{"formula": "Ca3OsN3", "sg": "Cmcm", "case": "(010) surface", "xc": "DFT-r2SCAN", "vacuum work function [eV]": 1.51}
{"formula": "YHf₂N₂", "sg": "Immm", "case": "(103)-oriented surface", "xc": "DFT-r2SCAN", "vacuum work function [eV]": 3.08}
{"formula": "Ga₈As₇N", "sg": "F-43m", "case": "(111)-oriented surface, terminated by a half layer of Ga, with As₃N beneath", "xc": "DFT-r2SCAN", "vacuum work function [eV]": 5.66}
{"formula": "Dy2MgGe2", "sg": "P4/mbm", "case": "(100) surface, ending in half a plane of Mg over Ge", "xc": "DFT-r2SCAN", "vacuum work function [eV]": 3.88}
{"formula": "Cu₅Si", "sg": "P-62m", "case": "(10-10)-oriented surface", "xc": "DFT-r2SCAN", "vacuum work function [eV]": 4.71}
{"formula": "LaNi₂GeSb", "sg": "P4/nmm", "case": "(110)-oriented surface, 4.3 Å film", "xc": "TM", "vacuum work function [eV]": 4.03}
{"formula": "Ni9Ge4B2", "sg": "I-42m", "case": "(110) surface, no spin", "xc": "DFT-r2SCAN", "vacuum work function [eV]": 4.92}
{"formula": "Heusler Fe₂VGa", "case": "(100)-oriented surface, terminated by 2 Fe, with VGa beneath", "xc": "DFT-r2SCAN", "vacuum work function [eV]": 4.06}
{"formula": "LaPdCuGa", "sg": "R3m", "case": "(11-20)-oriented surface, 6.5 Å film", "xc": "DFT-PBEsol", "vacuum work function [eV]": 3.62}
{"formula": "C54 TiSi2", "sg": "Fddd", "case": "(011) surface", "xc": "DFT-r2SCAN", "vacuum work function [eV]": 4.95, "experiment": "TiSi2 (Fddd): work function = 3.95 eV"}
{"formula": "Pt₄Si", "sg": "Pbcm", "case": "(011)-oriented surface", "xc": "DFT-r2SCAN", "vacuum work function [eV]": 5.35}
{"formula": "LaIrGe₂", "case": "(001)-cut slab, about 9 Å thick", "xc": "DFT-PBEsol", "vacuum work function [eV]": 4.06}
{"formula": "In2Cr3O8", "sg": "C2/m", "case": "(001) surface, ending in half a plane of O over half a plane of Cr, half a plane of O and In", "xc": "DFT-r2SCAN", "vacuum work function [eV]": 5.52}
{"formula": "BaPtGa", "sg": "P4/nmm", "case": "(100)-oriented surface, 6.9 Å film", "xc": "HSE12s", "vacuum work function [eV]": 2.82}
{"formula": "Ni2AlP", "sg": "P21/c", "case": "(001) surface, 7.8 Å film", "xc": "DFT-HSE06", "vacuum work function [eV]": 4.74}
{"formula": "WReSeS₃", "case": "2D form", "xc": "DFT (LDA)", "remark": "doubtful", "vacuum work function [eV]": 4.39}